First-principles data

When tetragonal CdBi₂ (#98) is calculated with r2SCAN meta-GGA, the unit-cell volume (Z = 4) is 419.9 Å³. We ran DFT-LDA on orthorhombic Co₅Pb (#65) and found that its unit-cell volume (Z = 2) is 141.8 Å³. We ran MACE-MPA-0 (machine-learned potential) on tetragonal Ni₃Au (#139) and found that its unit-cell volume (Z = 4) is 202.5 Å³. We ran rev-vdW-DF2 on rhombohedral Y₈CN₃ (#166) and found that its unit-cell volume (hexagonal axes, Z = 3) is 756.4 Å³. We ran r2SCAN meta-GGA on tetragonal Mg₃Au₂Zn (#123) and found that its unit-cell volume (6 atoms) is 104.7 Å³. When NpB6 (P4/mmm) is calculated with PET-OMat-S (machine-learned potential), the unit-cell volume is 68.20 Å³ and the number of formula units Z is 1. We ran r2SCANh on tetragonal BaCu₁₆Hg₇Ge₈S₃₂ (#111) and found that its unit-cell volume (64 atoms) is 1290 Å³. We ran r2SCAN meta-GGA on Tl2Sr2TiNb2O10 (Fmm2) and found that its unit-cell volume (68 atoms) is 974.4 Å³. We ran rVV10 on trigonal ScSnGeSbSe₅ (#156) and found that its unit-cell volume is 236.1 Å³ and its number of formula units Z is 1. We ran r2SCAN meta-GGA on rhombohedral Li₂Ni₃VO₈ (#160) and found that its unit-cell volume (hexagonal axes) is 397.3 Å³ and its number of formula units Z is 3. We ran r2SCAN+U on tetragonal CuPd₄O₅ (#84) and found that its unit-cell volume (Z = 2) is 243.2 Å³. We ran r2SCAN meta-GGA on trigonal Sb₃AlN₃P (#156) and found that its unit-cell volume is 151.4 Å³, its number of formula units Z is 1 and its volume per atom is 18.92 Å³. When tetragonal Au₂ZnGeSe₄ (#82) is calculated with r2SCAN meta-GGA, the unit-cell volume (16 atoms) is 391.8 Å³. We ran vdW-DF3-opt2 on K2EuSiSe5 (P21/c) and found that its unit-cell volume is 992.5 Å³ and its number of atoms in the cell is 36. We ran optPBE-vdW on rhombohedral LuBiO₂ (#166) and found that its unit-cell volume (hexagonal axes) is 217.6 Å³ and its number of formula units Z is 3. When FePd6 (C2/m) is calculated with r2SCAN meta-GGA, the unit-cell volume (Z = 2) is 204.8 Å³.